{"compound": "Al2B3As3Sb2", "space_group": "Imm2", "method": "DFT (r2SCAN)", "volume of the conventional unit cell (20 atoms) [Å³]": 384.2, "volume per atom [Å³]": 19.21}
{"compound": "orthorhombic BaPdAs2", "space_group": "Cmcm, #63", "method": "optB88-vdW", "cell volume (Z = 4) [Å³]": 394.9}
{"compound": "monoclinic BiGaO3", "space_group": "Pc, #7", "method": "DFT (r2SCAN)", "unit cell volume [Å³]": 153.5, "number of formula units Z": 2}
{"compound": "orthorhombic AlCu", "space_group": "Pmmn, #59", "method": "DFT (r2SCAN)", "unit-cell volume [Å³]": 52.82, "number of formula units Z": 2}
{"compound": "trigonal Tb2TeO6", "space_group": "P-31m, #162", "method": "DFT (r2SCAN)", "cell volume (Z = 1) [Å³]": 117.9}
{"compound": "rhombohedral CaZnSn2", "space_group": "R-3m, #166", "method": "DFT (r2SCAN)", "conventional cell volume (hexagonal axes) [Å³]": 645.8, "number of formula units Z": 6}
{"compound": "triclinic Ti4Nb2Mo", "space_group": "P-1, #2", "method": "PET-OMAD-S (machine-learned potential)", "volume of the unit cell (7 atoms) [Å³]": 115.6, "volume per atom [Å³]": 16.51}
{"compound": "monoclinic Sr4CrOsTc2O12", "space_group": "Cm, #8", "method": "DFT (r2SCAN)", "volume of the conventional unit cell (Z = 2) [Å³]": 507.6}
{"compound": "rhombohedral Tl4BaTe3", "space_group": "R-3m, #166", "method": "r²SCAN+rVV10", "volume of the unit cell (hexagonal axes, 24 atoms) [Å³]": 883.0}
{"compound": "orthorhombic YAcPdSe2S", "space_group": "Cmcm, #63", "method": "DFT (r2SCAN)", "volume of the unit cell [Å³]": 567.8, "number of formula units Z": 4}
{"compound": "orthorhombic Sc2SeS2", "space_group": "Fddd, #70", "method": "r²SCAN+rVV10", "conventional cell volume [Å³]": 1761, "number of formula units Z": 16}
{"compound": "A15 V3Au", "space_group": "Pm-3n, #223", "method": "PET-OMat-S (machine-learned potential)", "unit cell volume [Å³]": 115.7, "number of formula units Z": 2}
{"compound": "tetragonal RbNi2As2", "space_group": "I4/mmm, #139", "method": "SCAN", "conventional cell volume (10 atoms) [Å³]": 211.7, "volume per atom [Å³]": 21.17}
{"compound": "orthorhombic CdMg3Se4", "space_group": "Pmm2, #25", "method": "SevenNet-0 (machine-learned potential)", "unit cell volume [Å³]": 221.4, "number of formula units Z": 1}
{"compound": "rhombohedral Mg4Pb3S6Se", "space_group": "R3m, #160", "method": "hybrid DFT (HSE06)", "unit cell volume (hexagonal axes) [Å³]": 1171, "number of atoms in the cell": 42, "volume per atom [Å³]": 27.87}
{"compound": "orthorhombic Mn2VO5", "space_group": "Pnma, #62", "method": "DFT (r2SCAN)", "cell volume V [Å³]": 386.2, "number of formula units Z": 4}
{"compound": "orthorhombic RbKAu2Se2", "space_group": "Amm2, #38", "method": "DFT (LDA)", "cell volume V [Å³]": 336.1, "number of atoms in the cell": 12}
{"compound": "monoclinic Cs2ZnSn4", "space_group": "C2, #5", "method": "DFT (PBE)", "cell volume [Å³]": 668.5, "number of formula units Z": 2, "volume per atom [Å³]": 47.75}
{"compound": "hexagonal Y2Pt3Zn", "space_group": "P63/mmc, #194", "method": "DFT (r2SCAN)", "volume of the conventional unit cell (Z = 2) [Å³]": 220.6}
{"compound": "tetragonal Ag2GaBO4", "space_group": "I-4, #82", "method": "r²SCANh", "unit-cell volume [Å³]": 178.7, "number of formula units Z": 2}
{"compound": "Ba4TiSn3O12", "space_group": "Im-3m", "method": "hybrid DFT (HSE06)", "unit cell volume (Z = 2) [Å³]": 545.6}
{"compound": "cubic tantalum arsenide (TaAs)", "space_group": "F-43m, #216", "method": "DFT (PBEsol)", "cell volume V [Å³]": 189.2, "number of formula units Z": 4}
{"compound": "Y5Ga2N7", "space_group": "R3m", "method": "DFT (PBEsol)", "unit cell volume (hexagonal axes) [Å³]": 673.3, "number of formula units Z": 3}
{"compound": "orthorhombic TaTiV2N4", "space_group": "Pmm2, #25", "method": "DFT (PBEsol)", "volume of the unit cell [Å³]": 74.12, "number of atoms in the cell": 8}
{"compound": "trigonal CaAlSn", "space_group": "P3m1, #156", "method": "DFT (r2SCAN)", "volume of the conventional unit cell [Å³]": 79.89, "number of atoms in the cell": 3, "volume per atom [Å³]": 26.63}
{"compound": "ScHfN2", "space_group": "R-3m", "method": "DFT (r2SCAN)", "unit cell volume (hexagonal axes, Z = 3) [Å³]": 137.4}
{"compound": "tetragonal Ac4Bi3Po", "space_group": "I4/mmm, #139", "method": "r²SCAN+rVV10", "cell volume (Z = 2) [Å³]": 643.0}
{"compound": "Fe2P-type Pt2Ge", "method": "vdW-DF-cx", "volume of the conventional unit cell [Å³]": 137.8, "number of formula units Z": 3}
{"compound": "orthorhombic Cd4P2I3", "space_group": "Pbca, #61", "method": "MS2", "unit cell volume (72 atoms) [Å³]": 2090, "volume per atom [Å³]": 29.03}
{"compound": "ZnMnSnN3", "space_group": "C222", "method": "DFT (r2SCAN)", "unit cell volume [Å³]": 303.8, "number of formula units Z": 4, "volume per atom [Å³]": 12.66}
{"compound": "CoSnO3", "space_group": "R-3", "method": "BEEF-vdW", "volume of the unit cell (hexagonal axes, Z = 6) [Å³]": 356.8}
{"compound": "tetragonal SrAu2Ga2", "space_group": "P4/nmm, #129", "method": "DFT (LDA)", "unit cell volume (Z = 2) [Å³]": 204.6}